Simulation summary

At the HSE06 level, ordered In₀.₈Al₀.₂Sb (space group R3m, #160) shows a volume of 33.9 Å3/atom.
According to r²SCAN, Be replacing Sn in Ni₃Sn (space group P6₃/mmc, #194) (1 out of 6) has an electronic density of states near the Fermi level (within about 0.4 eV) of 0.956 states/eV per atom.
According to PBEsol, FeRuAlP (space group Pmm2, #25) (1/1 superlattice) has an enthalpy of formation of -0.38 eV per atom.
According to rVV10, Sn₃Se₄ (space group C2/m, #12) (remark: doubtful: it includes the strain energy of another functional's geometry) has an enthalpy of formation of -0.35 eV per atom.
At the r²SCAN level, a random alloy of CuAl0.125In0.875S2 (space group I-42d) shows a volume of 20.8 Å3/atom.
According to r2SCAN+U, Sr₃MgCoO₆ (space group C2/c, #15) has an incompressibility of 124 GPa.
At the r²SCAN level, Li8Mg (space group I4/mmm) shows a G of 6 GPa and an E-modulus of 16 GPa.
According to r2SCANh, CdP₂ (space group I4₁22, #98) has a magnetization M of 0.00 Bohr magnetons per atom.
According to HSE06+BSE, SrH₂PbO₂BrCl (space group Cm, #8) has a lowest direct exciton binding energy of 0.554 eV, an optical gap (lowest bright exciton) of 3.887 eV and a refractive index at λ = 589 nm from the Bethe–Salpeter equation of 2.147.
At the r²SCAN level, SmCoSi₃ (space group I4mm, #107) shows a lightness in the CIE L*a*b* color space of 79, a colour parameter a* of 0.00, a b* (CIELAB color) of 1 and a chroma C* of 1.
According to r2SCAN+rVV10 shifted to the HSE06 gap, C₃H₇NO (space group P1̄, #2) has a n(0) of 1.60, an ε∞ of 2.55, a refractive index at a wavelength of 589 nm of 1.61, a zero-frequency electronic birefringence Δn(0) of 0.210, an optical birefringence at 589 nm of 0.227 and an Abbe coefficient of 47.
At the TPSS level, Hf₃SnO₈ (space group P2, #3) (remark: doubtful: it includes the strain energy of another functional's geometry) shows an enthalpy of formation of -3.10 eV per atom.
According to r2SCAN+SOC, holes in the valence band of Li₃LaBi₂ (space group P3̄m1, #164) (remark: The undoped crystal's own electrons and holes change the coefficient by 10 μV/K or more up to 10¹⁹ per cm³ at 300 K, up to 10²⁰ at 600 K and up to 10²⁰ at 900 K, and the second set's often at heavier doping and lower temperature too. Those values, of which some even have their sign reversed, hang on the overlap, and on giving electrons and holes the same relaxation time. r2SCAN can close a real gap. HSE06 gives these bands no gap) has an absolute Seebeck coefficient S(T = 300 K) at doping level N = 1e+18 cm⁻³ of -25 μV/K, an absolute Seebeck coefficient S(T = 300 K) at doping level N = 1e+19 cm⁻³ of 31 μV/K, an absolute Seebeck coefficient S(T = 300 K) at doping level N = 1e+20 cm⁻³ of 80 μV/K and an absolute Seebeck coefficient S(T = 300 K) at doping level N = 1e+21 cm⁻³ of 27 μV/K.
At the rVV10 level, a two-dimensional crystal of ordered Sn₀.₇₅Ge₀.₂₅SSe (space group Pm, #6) (1L) shows an energy of cleavage of 0.37 J m-2.
According to HSE06, Li4TiTe3O12 (space group P2) has a calculated VBM–CBM gap of 3.20 eV.
At the r2SCAN+SOC level, ordered Ta₀.₅Nb₀.₅Mn (space group P4/mmm, #123) shows a calculated VBM–CBM gap of 0.00 eV.
At the r²SCAN level, the (123) Ce₇Y₂Pt₂Pa₂O₂₄ surface (space group Immm, #71) (remark: with the H2O split) shows an adsorption energy of H₂O at a cation site of -1.87 eV and a ΔΔE_ads(H₂O − NH₃) at a metal/metalloid ion site of 0.51 eV.
At the r2SCAN+rVV10 level, C2H3AgN4 (space group C2/c) shows a C–H nearest-neighbor distance of 1.09 angstrom, a NN N–N separation of 1.30 angstrom, a C–N nearest-neighbor distance of 1.33 angstrom and an Ag–N nearest-neighbor distance of 2.21 angstrom.
According to r²SCAN, Sc2GaS4 (space group Fd-3m) has a Ga–S nearest-neighbor distance of 2.32 angstrom and a Sc–S nearest-neighbor distance of 2.59 angstrom.
According to r²SCAN, Y₂ScRuGa₃Ge₂ (space group Amm2, #38) has a C11 of 196 GPa, a C12 of 76.7 GPa, a C13 of 66.2 GPa, a C22 of 149 GPa, a C23 of 51.4 GPa and a C33 of 157 GPa.
According to PET-OMat-S (machine-learned potential), LiMgSeI (space group R3m, #160) has an enthalpy of formation of -1.25 eV per atom.
According to r²SCAN, BaMgRuIn₂ (space group P4/mmm, #123) has an enthalpy of formation of -0.34 eV per atom.
At the r²SCAN level, Ra₂ScTaO₆ (space group Fm3̄m, #225) shows an E_above_hull of 0.0 meV atom⁻¹, a cohesive energy of 6.60 eV per atom, a ρ of 8.88 g/cm3 and a formation energy per atom including spin-orbit coupling of -3.401 eV per atom.
According to HSE06, Na₃Si₃N₅ (space group P1̄, #2) has a magnetization M of 0.00 Bohr magnetons per atom.